Simulation summary

ZnGaSnSb3 (No. 44)
functional: r2SCAN
remark: only rough, in a semimetal
ratio of the second-greatest to the greatest of the three principal plasma energies: 0.75

NiGaSn (No. 216)
functional: r2SCAN
ratio of the second-greatest to the greatest of the three principal plasma energies: 1
share of sunlight that a flat surface absorbs: 34 %
transmittance of daylight through a film 200 nm thick: 0.00 %
plasmonic quality −ε1/ε2 at 555 nm: 0.00
reflectance at 555 nm: 56 %
contrast of the reflectance between polarisations at 555 nm: 0 points

Zr2Te3 (No. 12)
functional: r2SCAN
ratio of the second-greatest to the greatest of the three principal plasma energies: 0.97
share of sunlight that a flat surface absorbs: 58 %
transmittance of daylight through a film 10 nm thick: 53 %
plasmonic quality −ε1/ε2 at 633 nm: 0.00
reflectance at 633 nm: 36 %
contrast of the reflectance between polarisations at 633 nm: 15 points

Ti5MnSb2 (No. 140)
functional: r2SCAN
ratio of the second-greatest to the greatest of the three principal plasma energies: 0.53
share of sunlight that a flat surface absorbs: 46 %
transmittance of daylight through a film 10 nm thick: 24 %
plasmonic quality −ε1/ε2 at 633 nm: 0.00
reflectance at 633 nm: 53 %
contrast of the reflectance between polarisations at 633 nm: 2 points